compound	space group	system	theory	surface energy γ [J/m2]
La5Sn3	I4/mcm	(211) surface, La-terminated, with La beneath	DFT (r2SCAN)	0.83
NaHf2Ta4Bi2	Amm2	(001) surface	DFT (r2SCAN)	0.38